Calculated properties

compound  observed  method  remark  result
P42/mnm GeO2 (110)/Pnma CuSbS2 (001)  -  r2SCAN+rVV10  -  work of separation 0.70 J/m²; shortest distance across 2.03 Å; interface dipole 0.46 eV
Pca21 HfO2(210) on C2/c Ta2O5(100)  -  r2SCAN+rVV10  -  work of separation 2.05 J/m²; shortest distance across 1.99 Å; interface dipole -0.57 eV
Li(110) on TaB(101) (CrB structure)  -  r2SCAN+rVV10  -  work of separation 2.26 J/m²; work of adhesion (at most twice the metal's surface energy) 1.10 J/m²; contact angle 0 degrees; spacing 1.64 Å
Pm-3m LaPd3 (111)/P-62m NaO (0001)  -  r2SCAN+rVV10  this method failed a lab check: work of separation  work of separation 2.06 J/m²
Fe2P-structured Pd2Si (11−21) covered by Co (0001)  -  r2SCAN+rVV10  this method failed its lab check  work of separation 3.39 J/m²; work of adhesion (at most twice the metal's surface energy) 3.39 J/m²; contact angle 71 degrees
Fm-3m GeTe (100)/P-43m Cu3TaTe4 (100)  -  r2SCAN+rVV10  -  work of separation 0.71 J/m²; shortest distance across 2.67 Å; interface dipole 0.49 eV
Pm-3m TlCl (110)/Ia-3 Y2O3 (110)  -  r2SCAN+rVV10  -  work of separation 1.11 J/m²; shortest distance across 2.56 Å; interface dipole 1.42 eV
Ni(001) on TiO2(101) (anatase structure)  Ni on TiO2: work of adhesion 1.76 J/m² (liquid metal, sessile drop)  r2SCAN+rVV10  this method failed a lab check: a work of adhesion's change between two substrates  work of separation 1.44 J/m²; work of adhesion (at most twice the metal's surface energy) 1.44 J/m²; contact angle 120 degrees